The 99Ru Mössbauer spectrum of VFeRuGa in #216 was studied in r2SCAN, where its isomer shift against Ru metal (Ru) equals -0.19 mm/s, its quadrupole coupling (Ru) equals -0.02 mm/s, its field gradient Vzz (Ru) equals -0.196 ×10²¹ V/m² and its field gradient's asymmetry (Ru) equals 0.00.
The 99Ru Mössbauer spectrum of Ti3RuTe6 in #148 was studied in r2SCAN, where its isomer shift against Ru metal (Ru) equals -0.78 mm/s, its quadrupole coupling (Ru) equals 0.05 mm/s, its field gradient Vzz (Ru) equals 0.70 ×10²¹ V/m² and its field gradient's asymmetry (Ru) equals 0.00.